## delta′-SrSiO3 [P21/c]
r2SCAN+rVV10 results
volume of the unit cell (Z = 8): 538.8 Å³

## IrCu2Al [R3m]
PET-OMAD-S (machine-learned potential) results
unit cell volume (hexagonal axes, 24 atoms): 302.3 Å³
volume per atom: 12.60 Å³

## phenacite-type Ge3N4
PET-OMat-S (machine-learned potential) results
cell volume V (14 atoms): 177.8 Å³

## Fe2CuGe2 [Pmma]
r2SCAN results
unit cell volume (10 atoms): 135.1 Å³
volume per atom: 13.51 Å³

## TiNbGe2 [Cmmm]
PBEsol results
unit cell volume: 128.3 Å³
number of formula units Z: 2
volume per atom: 16.03 Å³

## C10H13BiI2O2 [C2/c]
r2SCAN+rVV10 results
cell volume V (Z = 4): 1387 Å³

## Ca2Ga2S5 [P-3m1]
r2SCAN+D3(BJ) results
unit cell volume: 201.5 Å³
number of formula units Z: 1

## HfZr2TiSi4 [Pm]
vdW-DF2 results
unit-cell volume: 142.9 Å³
number of atoms in the cell: 8

## Hf2ZrPb3 [Cmmm]
OFR2 results
volume of the unit cell: 276.8 Å³
number of formula units Z: 2

## SrPb2O [I4/mmm]
r2SCAN+rVV10 results
volume of the conventional unit cell (40 atoms): 960.0 Å³
volume per atom: 24.00 Å³

## Sn5Si7 [Cm]
GFN1-xTB (tight binding) results
unit-cell volume: 620.5 Å³
number of formula units Z: 2

## Cd2SbVAs4 [Pmm2]
PBEsol results
volume of the conventional unit cell: 210.6 Å³
number of atoms in the cell: 8

## Ba4Co4SiGe3 [I4mm]
PBEsol results
unit cell volume: 613.8 Å³
number of formula units Z: 2
volume per atom: 25.58 Å³

## Ag6GeSO8 [I41/amd]
PBEsol results
volume of the conventional unit cell (Z = 4): 865.6 Å³

## HCrO2 [Pm]
MACE-MPA-0 (machine-learned potential) results
remark: doubtful
cell volume: 35.22 Å³
number of atoms in the cell: 4

## Sn2Ge3C3 [Pm]
PBE results
unit cell volume: 137.3 Å³
number of formula units Z: 1
volume per atom: 17.16 Å³